First-principles data

Ti5GeAs2 (space group Cmcm) by r²SCAN → computed Eg 0.00 eV